{"formula": "Pm-3m VTc(111) on P-3c1 Mg4Nb2O9(0001)", "xc": "r2SCAN+rVV10", "shortest interatomic distance across the interface [Å]": 1.92, "interface dipole [eV]": 1.58}
{"formula": "P3221 SiO2(10-10) grown on R-3c Al2O3(01-12)", "xc": "r2SCAN+rVV10", "shortest interatomic distance across the interface [Å]": 1.64}
{"formula": "P42/mnm IrO2(101) grown on Cmcm BaPdS2(010)", "xc": "r2SCAN+rVV10", "shortest interatomic distance across the interface [Å]": 2.46, "interface dipole [eV]": 2.11}
{"formula": "P-31c Ti6O(10-10) on R-3c GaF3(01-12)", "xc": "r2SCAN+rVV10", "shortest interatomic distance across the interface [Å]": 1.96, "interface dipole [eV]": -2.92}
{"formula": "Im-3m Fe(110) grown on P63/mmc AgCoO2(10-10)", "xc": "r2SCAN+rVV10", "shortest interatomic distance across the interface [Å]": 1.87, "interface dipole [eV]": -0.0552}
{"formula": "P63/mmc AuSn(10-10) grown on P-6c2 BaTiSi3O9(0001)", "xc": "r2SCAN+rVV10", "shortest interatomic distance across the interface [Å]": 1.99}
{"formula": "Fm-3m Pt(100) grown on P-1 HfZrO4(101) [baddeleyite (-101)]", "xc": "r2SCAN+rVV10", "shortest interatomic distance across the interface [Å]": 1.97, "interface dipole [eV]": 0.874}
{"formula": "P-6m2 WC(10-10) grown on P63mc CdSe(11-20)", "xc": "r2SCAN+rVV10", "shortest interatomic distance across the interface [Å]": 1.99, "interface dipole [eV]": 0.74}
{"formula": "R3m NiS(10-11) grown on P63mc BeO(11-20)", "xc": "r2SCAN+rVV10", "shortest interatomic distance across the interface [Å]": 2.06, "interface dipole [eV]": 0.324}
{"formula": "P-6m2 NbN(10-10) grown on F-43m NbRuSb(110)", "xc": "r2SCAN+rVV10", "shortest interatomic distance across the interface [Å]": 2.00, "interface dipole [eV]": 1.49}
{"formula": "P63/mcm Ti5Si3(10-11) grown on R-3m NaInSe2(01-12)", "xc": "r2SCAN+rVV10", "shortest interatomic distance across the interface [Å]": 2.44, "interface dipole [eV]": -1.47}
{"formula": "Fd-3m MgAl2O4(100) on P-3m1 CaCd2Sb2(0001)", "xc": "r2SCAN+rVV10", "shortest interatomic distance across the interface [Å]": 2.17}
{"formula": "P3221 SiO2(10-10) grown on P63mc GaN(10-10)", "xc": "r2SCAN+rVV10", "shortest interatomic distance across the interface [Å]": 1.78}
{"formula": "Pm-3m ScPd3(110) grown on R-3m RbNdO2(10-14)", "xc": "r2SCAN+rVV10", "shortest interatomic distance across the interface [Å]": 2.07, "interface dipole [eV]": 3.11}
{"formula": "Fd-3m C(110) grown on P2/c ScNbO4(110), fit 3", "xc": "r2SCAN+rVV10", "shortest interatomic distance across the interface [Å]": 1.46}
{"formula": "P6/mmm YCu5(11-21) grown on C2/m Al2O3(100)", "xc": "r2SCAN+rVV10", "shortest interatomic distance across the interface [Å]": 2.10, "interface dipole [eV]": 0.761}
{"formula": "Fm-3m Co2FeSi(111) grown on I-42d SiO2(001)", "xc": "r2SCAN+rVV10", "shortest interatomic distance across the interface [Å]": 1.92, "interface dipole [eV]": -3.53}
{"formula": "P63/mmc CuS(0001) grown on P63/mmc BN(0001)", "xc": "r2SCAN+rVV10", "shortest interatomic distance across the interface [Å]": 2.90, "interface dipole [eV]": 0.503}
{"formula": "Pm-3m FeNi3(110) grown on Pm-3m BaSnO3(110)", "xc": "r2SCAN+rVV10", "shortest interatomic distance across the interface [Å]": 1.89, "interface dipole [eV]": 0.18}
{"formula": "P63/mmc Ru(10-10) grown on Pm-3m SrZrO3(100)", "xc": "r2SCAN+rVV10", "shortest interatomic distance across the interface [Å]": 2.07, "interface dipole [eV]": 1.49}
{"formula": "Fm-3m Au(100) on P4/nmm CaHBr(001)", "xc": "r2SCAN+rVV10", "shortest interatomic distance across the interface [Å]": 3.14, "interface dipole [eV]": 0.643}
{"formula": "P63/mcm Zr5Si3(10-10) grown on P63/mmc WSe2(0001)", "xc": "r2SCAN+rVV10", "shortest interatomic distance across the interface [Å]": 2.70, "interface dipole [eV]": -0.68}
{"formula": "Pnma ZrPtGe(001) grown on I4/mmm Nd2O2Te(101)", "xc": "r2SCAN+rVV10", "shortest interatomic distance across the interface [Å]": 2.08, "interface dipole [eV]": 1.86}
{"formula": "Fm-3m Pt(111) on P3121 GeO2(10-11)", "xc": "r2SCAN+rVV10", "shortest interatomic distance across the interface [Å]": 1.97}